First-principles data

crystal; space group; case; method; remark; result
disodium molybdate; P-1; -; r2SCAN; -; "E_ST (electron) 1.08 eV; depth of the electron polaron state below the conduction band minimum 2.31 eV; Mo-site electron polaron level below the conduction band edge 2.31 eV"
BiCoSe; P213; Co monovacancy; r2SCAN with HSE06 band edges; further charges may be stable; 0–0 transition energy for electron capture starting from charge state +1 0.42 eV